DFT results

r2SCAN meta-GGA gives Mo2NbTa2Ti4 (No. 2) a bulk modulus B of 165 GPa.

r2SCAN+SOC gives electron carriers in erbium bismuthide (No. 225) (remark: The undoped crystal's own electrons and holes change the coefficient by 10 μV/K or more up to 10²¹ per cm³ at 300 K, up to 10²¹ at 600 K and up to 10²¹ at 900 K, and the second set's often at heavier doping and lower temperature too. Those values hang on the overlap, and on giving electrons and holes the same relaxation time. r2SCAN can close a real gap. In the DFT code and without spin-orbit coupling, HSE06 gives these bands no gap) a thermoelectric power at 900 K and a carrier density of 1e+18 cm⁻³ of -18 uV/K, a thermoelectric power at 900 K and a carrier density of 1e+19 cm⁻³ of -18 uV/K, a thermoelectric power at 900 K and a carrier density of 1e+20 cm⁻³ of -19 uV/K and a thermoelectric power at 900 K and a carrier density of 1e+21 cm⁻³ of -24 uV/K.